Co4MnNb (F-43m), (1,1) superlattice by r2SCAN => formation energy -0.16 eV/atom
V3Co5 (Cmmm) by r2SCAN => nearest neighbours (V–Co) 2.45 Å, nearest neighbours (Co–Co) 2.48 Å
Au6Ge5In2Sn3Sr4 (Fmm2) by PBEsol => formation energy -0.52 eV/atom
ordered Hf0.5Zr0.5O2 (P2_1), S incorporated on the O sublattice, 2a site at (0.43, 0.14, 0.37) by DD-RSH-CAM (remark: further charges may be stable) => transition level above valence band (-1/-2) 6.03 eV, transition level below conduction band (-1/-2) 0.71 eV
Ca2GaNbO6 (C2/m) by r2SCAN => quadrupole coupling size (Ga) 4.08 MHz, highest NQR line (Ga) 2.31 MHz, field gradient Vzz (Nb) 1.82 ×10²¹ V/m², field gradient's asymmetry (Nb) 0.87, quadrupole coupling size (Nb) 14.1 MHz, highest NQR line (Nb) 2.20 MHz
AuP2PdSr2 (P-6m2) by r2SCAN (remark: metallic, and in good metals electrons carry most of the heat) => bulk over shear modulus 1.92, longitudinal sound speed 4.41 km/s, transverse sound speed 2.45 km/s, mean sound speed 2.72 km/s, Debye temperature 287 K, minimum lattice thermal conductivity 0.65 W/(m K)
Ti4MoRh3 (I4/mmm) by r2SCAN => elastic constant (C11) 311 GPa, elastic constant (C12) 164 GPa, elastic constant (C13) 133 GPa, elastic constant (C33) 356 GPa, elastic constant (C44) 70.6 GPa, elastic constant (C66) 75.4 GPa
GeN (Cmc21) by r2SCAN => density 4.84 g/cm³, energy above competing phases 95 meV/atom, cohesive energy 4.38 eV/atom
EuKPSe4 (P2_1/m) by r²SCAN+rVV10 => energy above hull 13 meV/atom, cohesive energy 3.68 eV/atom, density 4.49 g/cm³
Tl2BaWF8 (P-1) by r²SCAN+U => formation energy -2.82 eV/atom
Ag2S2Sr (P-3m1) by HSE06 => lowest optical phonon at the zone centre (negative if imaginary) 65.32 cm⁻¹
RbZn13 (Fm-3c) by r2SCAN => net magnetic moment 0.00 μB/atom
Ba4Cl3I2Sb (Cm) by PET-OMat-S (machine-learned potential) => bulk modulus 13 GPa
BBaLiO3 (P2_1/c) by r2SCAN => elastic constant (C11) 97.8 GPa, elastic constant (C12) 48.2 GPa, elastic constant (C13) 46.9 GPa, elastic constant (C22) 133 GPa, elastic constant (C23) 59.3 GPa, elastic constant (C33) 144 GPa
HgMg5O6 (P2/m) by r2SCAN => volume 10.2 Å³/atom
SrIr3Zn2 (P6/mmm) by r2SCAN => states at the Fermi level 0.87 per eV per atom
HfTe2(0001)/Cs2S3(110) stack by r²SCAN+rVV10 (remark: this method failed a lab check: work of separation) => work of separation 0.25 J/m²
BGaO4Pb (Pnma), at a temperature of 300 K by r2SCAN => median free path (heat carriers) 32 nm, median speed (heat carriers) 2.1 km/s, median lifetime (heat carriers) 15 ps
Hf2O12P2S (Cc) by r2SCAN => energy above hull 0.0 meV/atom, cohesive energy 6.06 eV/atom, density 4.15 g/cm³, formation energy with spin-orbit coupling -2.731 eV/atom
Ba2Sr2Ca3 (P-1) by r2SCAN => net magnetic moment 0.00 μB/atom
AmB2ClO4 (P-1) by r²SCAN shifted to the HSE06 gap => refractive index at 589 nm (at 24° from c) 1.79, refractive index at 589 nm (at 19° from b) 1.81, refractive index at 589 nm (at 19° from a) 1.83
C6MoSi3VW (P3m1), (1,1) superlattice by SCAN => density of states within about 0.4 eV of the Fermi level 0.405 states/eV per atom
Ca3Mn4O12Y (Pm) by r²SCAN+U => volume 10.6 Å³/atom
CrFe2Ru (P4/mmm) by r2SCAN => unscreened plasma energy of free electrons 5.21 eV, lowest plasmon 21.13 eV, sunlight absorbed by an opaque piece 37 %, daylight through a 10 nm film 12 %, width of hyperbolic range 0.00 eV, mean interband ε2 from 800 to 2500 nm 31
CSnY3 (110) surface (Pm-3m) by r2SCAN => work function 2.61 eV
Ag4Al3Sr2Zn (P-4m2) by r2SCAN => mean Bader basin volume (Sr) 19.7 Å³, mean Bader basin volume (Ag) 29.0 Å³, mean Bader basin volume (Zn) 18.6 Å³, mean Bader basin volume (Al) 15.4 Å³
Al2Pt3Ta (P4/mmm) by r2SCAN => nearest neighbours (Pt–Al) 2.65 Å, nearest neighbours (Ta–Ta) 2.84 Å
vanadium pentafluoride (P2_12_12_1) by r²SCAN+rVV10 => shear modulus 11.3 GPa, Young's modulus 27.2 GPa, Poisson ratio 0.21, density 3.24 g/cm³, hydrostatic bulk modulus 15.4 GPa, universal anisotropy index 0.10
CoC4O4·4H2O (C2/c) by r²SCAN+U+rVV10 => elastic constant (C46) -4.1 GPa
C16H12CoN2O6 (P2_1/c) by r²SCAN+rVV10 => magnetisation 0.097 T
SnS on Mo0.75W0.25Se2 by r²SCAN+rVV10 with HSE06 band edges => electron barrier from the lower sheet into the upper 0.715 eV
CaSb2S4 (P1), neutral S vacancy (site 5 of 8), 28-atom cell, from the pure elements by PET-MAD-S 1.6 (machine-learned potential) (remark: doubtful) => formation energy 1.44 eV